Simulation summary

PdPtGa (Pnma) by r2SCAN meta-GGA => volume 15 Å³/atom
La2HfSi2O8F2 (P-1) by PBE0 => volume 16 Å³/atom
Y<sub>2</sub>IrNi<sub>3</sub> (R-3m) by AM05 => volume 15 Å³/atom
ScZr<sub>6</sub>Zn (Amm2) by r2SCAN meta-GGA => volume 22 Å³/atom
Pb<sub>5</sub>CdSe<sub>3</sub>Te<sub>3</sub> (P3m1), -4.5% (11-20) biaxial strain by GFN1-xTB (tight binding) => volume 27 Å³/atom
BaTiSe<sub>3</sub> (P3m1) by WC => volume 26 Å³/atom
Ag<sub>8</sub>In<sub>2</sub>Sn (C2/m) by r2SCAN meta-GGA => volume 19 Å³/atom
InTi<sub>3</sub>N<sub>3</sub> (Pmmm) by r2SCAN meta-GGA => volume 12 Å³/atom
MgPdRuGe<sub>2</sub> (I-4m2) by MACE-MPA-0 (machine-learned potential) => volume 18 Å³/atom
BiCuNiO<sub>4</sub> (Imma) by r2SCAN+U => volume 12 Å³/atom
NaOCN (Cm), no spin by r2SCAN meta-GGA => volume 14 Å³/atom
ordered Ca<sub>4</sub>NPTe<sub>0.5</sub>Se<sub>0.5</sub> (Amm2) by MACE-MPA-0 (machine-learned potential) => volume 24 Å³/atom
CsLiSe (P4<sub>2</sub>/mmc) by r2SCAN meta-GGA => volume 39 Å³/atom
PtNi (R-3m), -0.5% (11-20) biaxial strain by DFT-LDA => volume 13 Å³/atom
Y2IrSn (P21/m) by r2SCAN meta-GGA => volume 25 Å³/atom
TaBS (P-3m1) by r2SCAN+rVV10 => volume 14 Å³/atom